compound & space group & theory & result \\
\hline
V(CO$_3$)$_2$ & P$\bar{1}$ & r2SCAN+U+rVV10 & energy cost of exfoliation per unit area (ΔE$_{exf}$) 20.7 meV/Å^2; exfoliation energy 43 meV per atom; monolayer ionization energy 7.34 eV; monolayer electron affinity χ 6.15 eV \\
C$_7$H$_{11}$MnN$_2$O$_4$P & P2$_1$ & r2SCAN+rVV10 & energy cost of exfoliation per unit area (ΔE$_{exf}$) 17.2 meV/Å^2; exfoliation energy 17 meV per atom; E$_{exf}$ (unrelaxed layer) 20.9 meV/Å^2; monolayer ionization energy 2.84 eV; monolayer electron affinity χ 1.55 eV \\
GaGeTe & R-3m & r2SCAN+D4 & energy cost of exfoliation per unit area (ΔE$_{exf}$) 14.0 meV/Å^2; exfoliation energy E$_{exf}$ (dispersion term omitted) 3.26 meV/Å^2 \\
Mn(CO$_3$)$_2$ & R$\bar{3}$ & r2SCAN+U+rVV10 & energy cost of exfoliation per unit area (ΔE$_{exf}$) 17.6 meV/Å^2; exfoliation energy 35 meV per atom; exfoliation energy relative to a lower-energy bulk stacking 22.0 meV/Å^2; monolayer ionization energy 8.14 eV \\